Simulation summary

| crystal | symmetry | functional | E_above_hull [meV atom⁻¹] | cohesion energy [eV per atom] | Fermi-level density of states [per eV per atom] | γ_bare [mJ/(mol K²)] | theoretical density [g/cm^3] |
|---|---|---|---|---|---|---|---|
| AgCu2GeS4 | I-42m | r2SCAN meta-GGA | 11 | 3.66 | 0.77 | 14.48 | 4.69 |